Simulation summary

Q: What does PET-OMAD-S (machine-learned potential) give for Y4Sb3S (Pmm2)?
A: The cell volume (8 atoms) is 219.9 Å³ and the volume per atom is 27.48 Å³.